DFT results

GGA-PBEsol predicts that AlMo₅ (Cmmm, #65) has a volume of the conventional unit cell of 182.2 Å³ and a number of formula units Z of 2. AM05 predicts that wolframite InTaO₄ has a volume of the conventional unit cell of 145.3 Å³ and a number of formula units Z of 2. GGA-PBEsol gives Ru₂Co₂PdNi₃ (Pmm2, #25) a volume of the conventional unit cell of 93.80 Å³, a number of formula units Z of 1 and a volume per atom of 11.73 Å³. GGA-PBE predicts that ordered Cs₀.₇₅K₀.₂₅Ag (Pm3̄m, #221) has a volume of the conventional unit cell of 437.4 Å³, a number of atoms in the cell of 8 and a volume per atom of 54.68 Å³. PET-OMat-S (machine-learned potential) predicts that SnHfO₄ (Pnc2, #30) has a volume of the conventional unit cell of 148.9 Å³ and a number of formula units Z of 2. GGA-PBE predicts that BaSrRuTiO6 (P42/mmc) has a volume of the conventional unit cell (Z = 2) of 251.9 Å³. r2SCAN+U+rVV10 predicts that Cs₂MnCl₅ (P4/mmm, #123) has a volume of the conventional unit cell (8 atoms) of 258.7 Å³. HSE gives Sc₃Mn₂Zn (P4/mmm, #123) (remark: doubtful) a volume of the conventional unit cell (Z = 1) of 121.1 Å³. revPBE+D3 gives VMoO₅ (P4/n, #85) (remark: D3 may have made this false) a volume of the conventional unit cell of 186.3 Å³ and a number of atoms in the cell of 14. GGA-PBEsol gives Pb₂HgSe₃ (Immm, #71) a volume of the conventional unit cell of 318.7 Å³ and a number of atoms in the cell of 12. r2SCAN+rVV10 gives HfZnP (Pnma, #62) a volume of the conventional unit cell (12 atoms) of 190.9 Å³ and a volume per atom of 15.91 Å³. r²SCAN gives YB₅O₉ (P2₁/c, #14) a volume of the conventional unit cell (60 atoms) of 554.4 Å³. GGA-PBEsol gives Sr₂LuFeO₆ (Fm3̄m, #225) a volume of the conventional unit cell (40 atoms) of 501.5 Å³ and a volume per atom of 12.54 Å³. r2SCAN+rVV10 predicts that K4Au2Se (I4/mmm) has a volume of the conventional unit cell (Z = 2) of 456.7 Å³. HSE predicts that Zr3Rh (Pm-3n) has a volume of the conventional unit cell of 158.3 Å³ and a number of atoms in the cell of 8. GGA-PBEsol predicts that Cs₂ScLuS₄ (P3̄m1, #164) has a volume of the conventional unit cell of 205.8 Å³ and a number of formula units Z of 1. GGA-PBEsol predicts that Be₃ZnO₃S (Pm, #6) has a volume of the conventional unit cell of 79.48 Å³, a number of formula units Z of 1 and a volume per atom of 9.936 Å³. HSEsol predicts that HfSc₃Ir₂ (Fmm2, #42) has a volume of the conventional unit cell (Z = 4) of 472.3 Å³. GGA-PBEsol gives V3C (Pmmn) a volume of the conventional unit cell of 90.28 Å³ and a number of atoms in the cell of 8. r2SCAN+U gives Ni₃IrO₆ (R3, #146) a volume of the conventional unit cell (hexagonal axes) of 300.6 Å³ and a number of atoms in the cell of 30. EAM (force field) gives FePtPdCu (F4̄3m, #216) a volume of the conventional unit cell of 203.6 Å³ and a number of formula units Z of 4. GGA-PBE gives alpha-NaVO₃ a volume of the conventional unit cell (40 atoms) of 594.8 Å³ and a volume per atom of 14.87 Å³. PET-OMAD-S (machine-learned potential) gives Sc₂WB₆ (P6/mmm, #191) a volume of the conventional unit cell of 82.02 Å³, a number of formula units Z of 1 and a volume per atom of 9.113 Å³. r2SCAN+U gives Li₄NiSeO₆ (C2, #5) a volume of the conventional unit cell (Z = 2) of 205.2 Å³.